PET-OMAD-S+D3(BJ) (machine-learned potential) predicts that Cs₄HCl₂Br [P2/m, No. 10] (remark: without LO-TO splitting) has a highest optical phonon frequency at Γ of 477 cm⁻¹.